First-principles data

Sc2GaAlO6 (Cm, no. 8) by PET-OMat-S+D3(BJ) (machine-learned potential) → unit cell volume 222.0 Å³, number of formula units Z 2
loellingite FeAs2 by PET-MAD-S 1.6 (machine-learned potential) → cell volume (Z = 2) 89.93 Å³
BaZnSi3 (I4mm, no. 107) by r2SCAN+SOC → cell volume V 205.7 Å³, number of atoms in the cell 10
Zr2TiS3H3Br3 (Cm) by optPBE-vdW → unit cell volume (Z = 2) 431.1 Å³
Zr4Ru (R-3m, no. 166) by SevenNet-0 (machine-learned potential) (remark: doubtful: it relaxed to a cell whose proportions differ from the given one's by over 8%) → volume of the conventional unit cell (hexagonal axes) 317.2 Å³, number of formula units Z 3
SnO2 (P6222, no. 180) by PBEsol → volume of the conventional unit cell (9 atoms) 204.0 Å³
rock-salt PbTe (Fm-3m) by r2SCAN+rVV10, at 300 K with vibrations → conventional cell volume 278.6 Å³, number of formula units Z 4, volume per atom 34.83 Å³
RbAsO2 (Pbcm) by r2SCAN+rVV10 → cell volume (Z = 4) 304.5 Å³
ZnZrBi (P4/nmm, no. 129) by HSE06 → unit-cell volume (6 atoms) 136.2 Å³
Ag2GeSSe2 (Cmc21, no. 36) by PBEsol → unit-cell volume (24 atoms) 566.4 Å³
NbAs (Pnma, no. 62) by r²SCAN → unit cell volume (8 atoms) 144.6 Å³
ZrTiN2 (Pmma, no. 51) by PBEsol → unit cell volume 85.26 Å³, number of atoms in the cell 8, volume per atom 10.66 Å³